[PET-OMAD-S (machine-learned potential)] (100)-oriented Ag2 Al1 Au5 surface in No. 55, 8.4 Å thick layer: surface energy γ = 1.13 J m⁻²